According to PBE, tetragonal vanadium(III) nitride (VN) (P4/nmm) has a unit cell volume of 35.03 Å³, a number of atoms in the cell of 4 and a volume per atom of 8.757 Å³.
According to r2SCAN+rVV10, Al2Se2BrCl (Cm) has a unit cell volume of 325.2 Å³ and a number of formula units Z of 2.
At the r2SCAN level, tetragonal Ga₂Fe₆C (P4/mmm) shows a conventional cell volume (9 atoms) of 104.7 Å³.
At the PBEsol level, hexagonal SnHgLi (P6₃/mmc) shows a unit-cell volume of 132.2 Å³, a number of atoms in the cell of 6 and a volume per atom of 22.03 Å³.